Computed values

We ran r2SCAN+SOC on Cd4Mg2Se5Te in P3m1 and found that its mean electron mass is 0.14 m_e.
When BTe in R-3m (absolute temperature 300 K) is calculated with r2SCAN+rVV10, the median free path (heat carriers) is 150 nm, the median speed (heat carriers) is 2.5 km/s and the median lifetime (heat carriers) is 50 ps.
When PRu2Ta in Pnma is calculated with r2SCAN, the nearest neighbours (Ru–P) is 2.28 Å and the nearest neighbours (Ta–P) is 2.68 Å.
When As2KMg2Na in P4mm is calculated with HSE06, the volume is 25.2 Å³/atom.
We ran HSE06 on Na3YBr6 (sodium yttrium bromide) in P21/c and found that its calculated least direct gap is 5.54 eV and its calculated band gap with spin-orbit coupling is 5.40 eV.
We ran HSE06 on SrCO3 in R3m (+2% uniaxial strain along [1-100], other dimensions held) and found that its lowest optical phonon at the zone centre (negative if imaginary) is 66.79 cm⁻¹.
We ran r2SCAN+rVV10 on C14H10N2O4PtS4 in P-1 and found that its electrons per atom (filled shells, N 2p) is 3.0, its band centre from the valence band top (filled shells, N 2p) is -7.23 eV, its electrons per atom (filled shells, H 1s) is 0.6, its band centre from the valence band top (filled shells, H 1s) is -7.30 eV, its electrons per atom (filled shells, Pt 5d) is 8.7 and its band centre from the valence band top (filled shells, Pt 5d) is -2.22 eV.
We ran r2SCAN on Ag2As4HO14Rb3 in P-1 and found that its volume is 16.7 Å³/atom.